Simulation summary

Crystal & Symmetry & Method & Result \\
\hline
monoclinic calcium lutetium hafnium oxide CaLu2HfO6 & P2_1, No. 4 & DFT-r2SCAN & cell volume 257.4 Å³; number of atoms in the cell 20; volume per atom 12.87 Å³ \\
tetragonal Fe5B2Si & I4/mcm, No. 140 & PET-OMat-S (machine-learned potential) & cell volume (Z = 4) 310.1 Å³; volume per atom 9.691 Å³ \\
orthorhombic intermetallic Sc6Fe2In & Immm, No. 71 & DFT-r2SCAN & cell volume 756.7 Å³; number of atoms in the cell 36; volume per atom 21.02 Å³ \\
orthorhombic intermetallic TiWPtAl3 & Amm2, No. 38 & DFT-HSE06 & cell volume (12 atoms) 179.9 Å³ \\
tetragonal intermetallic CoPt2Ni & P4/mmm, No. 123 & EAM (force field) & cell volume 50.98 Å³; number of atoms in the cell 4 \\
KAl(SO4)2 & P-3 & DFT-r2SCAN & cell volume 154.2 Å³; number of atoms in the cell 12; volume per atom 12.85 Å³ \\
monoclinic rubidium scandium plutonium selenide Rb3Sc2PuSe6 & C2/m, No. 12 & r2SCAN+rVV10 & cell volume 688.1 Å³; number of formula units Z 2 \\
rhombohedral intermetallic HfZn3Ga3 & R-3m, No. 166 & DFT-r2SCAN & cell volume (hexagonal axes) 371.8 Å³; number of atoms in the cell 21 \\
CdGaAsSe & R3m & DFT-r2SCAN & cell volume (hexagonal axes, 12 atoms) 306.0 Å³ \\
monoclinic Ba5Sb2O2 & C2/m, No. 12 & PBEsol+D3 & cell volume (Z = 2) 580.3 Å³ \\
Pt2Cu & Fd-3m & r2SCAN+SOC & cell volume (Z = 8) 387.9 Å³ \\
monoclinic GePtS3Se & C2/m, No. 12 & PET-OMAD-S (machine-learned potential) & cell volume 485.7 Å³; number of formula units Z 4 \\
orthorhombic intermetallic CuSn4 & Ccce, No. 68 & SCAN & cell volume (Z = 4) 475.8 Å³ \\
monoclinic BaAgAuSiSe4 & C2, No. 5 & DFT-HSE06 & cell volume 439.6 Å³; number of formula units Z 2 \\
rhombohedral GeSi3C3Sn & R3m, No. 160 & PET-OMAD-S (machine-learned potential) & cell volume (hexagonal axes, 24 atoms) 334.4 Å³ \\
monoclinic CaTeF6 & C2/m, No. 12 & DFT-r2SCAN & cell volume 304.0 Å³; number of atoms in the cell 16 \\
monoclinic Mg8SeSTe6 & Pm, No. 6 & DFT-r2SCAN & cell volume 499.1 Å³; number of atoms in the cell 16 \\
trigonal TaTi2SiC4 & P3m1, No. 156 & HISS & cell volume (8 atoms) 99.70 Å³ \\
orthorhombic titanium tungsten niobium silicide TiW2NbSi4 & Pmm2, No. 25 & rev-vdW-DF2 & cell volume (8 atoms) 120.9 Å³ \\
Ba2Bi2O2Te2S & C2/m & DFT-PBEsol & cell volume 493.0 Å³; number of atoms in the cell 18 \\
monoclinic tantalum tungsten niobium phosphide TaWNbP3 & Cm, No. 8 & vdW-DF-cx & cell volume (Z = 2) 183.5 Å³ \\
rhombohedral intermetallic V2Rh3Ir3 & R-3m, No. 166 & DFT-r2SCAN & cell volume (hexagonal axes) 327.1 Å³; number of atoms in the cell 24 \\
cubic cesium cadmium chloride Cs6CdCl8 & Fm-3m, No. 225 & r2SCAN+rVV10 & cell volume (Z = 4) 2497 Å³ \\
orthorhombic BaNi2Si2O7 & Cmcm, No. 63 & PBE+U & cell volume (48 atoms) 666.2 Å³; volume per atom 13.88 Å³ \\
rhombohedral intermetallic CoNi & R-3m, No. 166 & MEAM (force field) & cell volume (hexagonal axes, 6 atoms) 65.98 Å³; volume per atom 11.00 Å³ \\
rhombohedral cadmium zinc sulfide Cd4ZnS5 & R3m, No. 160 & DFT-r2SCAN & cell volume (hexagonal axes) 724.5 Å³; number of formula units Z 3 \\
rhombohedral BaCo2SbAsO8 & R3, No. 146 & revPBE & cell volume (hexagonal axes, 39 atoms) 576.3 Å³ \\
trigonal HfSnSe2Te2 & P3m1, No. 156 & rVV10 & cell volume (6 atoms) 178.3 Å³ \\
Co2HfGa & P4/mmm & DFT-HSE06 & cell volume 53.51 Å³; number of formula units Z 1 \\
trigonal PtSeTe & P3m1, No. 156 & rev-vdW-DF2 & cell volume 67.84 Å³; number of formula units Z 1 \\
rhombohedral Sr2LaSc3Sn2O12 & R3, No. 146 & MACE-MPA-0 (machine-learned potential) & cell volume (hexagonal axes) 807.1 Å³; number of formula units Z 3; volume per atom 13.45 Å³ \\
Ta3Sb & Pm-3n & SevenNet-0 (machine-learned potential) & cell volume (Z = 2) 149.1 Å³ \\